Calculated properties

Compound & Space group & System & Method & Remark & Result \\
\hline
AlZnNi₃Y & P2/m & - & DFT-r2SCAN & - & energy above hull 17 meV/atom; cohesive energy 4.34 eV/atom; states at Fermi level 0.58 per eV per atom; unenhanced Sommerfeld coefficient 8.16 mJ/(mol K²); density 6.81 g/cm³ \\
Mg₅Sc₇ & Cm & - & DFT-r2SCAN & - & energy above hull 37 meV/atom; cohesive energy 3.06 eV/atom; states at Fermi level 0.75 per eV per atom; unenhanced Sommerfeld coefficient 21.2 mJ/(mol K²); density 2.51 g/cm³ \\
NiCaCN & - & slab cut parallel to the (100) plane, thickness ≈ 9 Å, indices referred to the ordered cell, Pb substituted for the outermost Ca & PBEsol+DMFT & - & electronic heat capacity coefficient γ 2.772 mJ/(mol K²) \\
AuSb₂ with 2/8 of the Au sublattice occupied by Ni & - & - & DFT-r2SCAN & - & volume change on forming from the elements -8.55 %; heat of formation -0.0885 eV/atom; energy above competing phases 0.0051 eV/atom \\
SnTa₄C₂ & Cmcm & element: Ta & r2SCAN, harmonic, at constant volume & - & harmonic heat capacity at 298 K by r2SCAN 146.3 J/(mol K) \\
Ga₄CoRh₃ & P4/mmm & - & PBEsol+DMFT & - & electronic heat capacity coefficient γ 10.864 mJ/(mol K²) \\
RuLaGe & P4/nmm & - & PBEsol+DMFT & - & electronic heat capacity coefficient γ 5.676 mJ/(mol K²) \\
SrNiSn4 & Cmcm & - & DFT-r2SCAN & - & energy above hull 68 meV/atom; cohesive energy 3.55 eV/atom; states at Fermi level 0.49 per eV per atom; unenhanced Sommerfeld coefficient 6.96 mJ/(mol K²); density 6.99 g/cm³; formation energy with spin-orbit coupling -0.302 eV/atom \\
Pb₃NiTb₅ & P6₃/mcm & - & DFT-r2SCAN & 4f levels left out & energy above hull 18 meV/atom; states at Fermi level 0.78 per eV per atom; unenhanced Sommerfeld coefficient 16.56 mJ/(mol K²); density 10.04 g/cm³; formation energy with spin-orbit coupling -0.683 eV/atom \\
Hf₃Y₅N₈ & R3̄m & - & r2SCAN, harmonic & - & vibrational entropy at 298 K by r2SCAN 331 J/(mol K); highest phonon at Γ without the LO shift by r2SCAN 613 cm⁻¹; most imaginary phonon (negative, or 0 if there is none) by r2SCAN 0 cm⁻¹; lowest optical phonon at Γ (negative if imaginary) by r2SCAN 114 cm⁻¹; mean phonon frequency by r2SCAN 315 cm⁻¹; zero-point energy by r2SCAN 58.6 meV per atom \\
Sc3SnO & P4/mbm & temperature: 300 & PET-MAD, anharmonic (SCPH), at 300 K, on a structure that the potential relaxed and DFT didn't & - & volume at 300 K by SCPH in a learned potential 17.63 Å³ per atom; vibrational entropy at 300 K by SCPH in a learned potential 140.0 J/(mol K) \\
VAg₃Se₄ & P4̄3m & element: Ag & r2SCAN+rVV10, harmonic & - & ratio of the lowest phonon gap's upper edge to its lower (1 if there is no gap) by r2SCAN 1.16; zero-point energy by r2SCAN 27.1 meV per atom; vibrational entropy at 298 K by r2SCAN 328.8 J/(mol K); mean frequency of Ag's vibrations by r2SCAN 93 cm⁻¹; mean force constant of Ag by r2SCAN with dispersion forces 78 N/m; root-mean-square displacement of Ag along one axis at 0 K by r2SCAN 0.0543 Å \\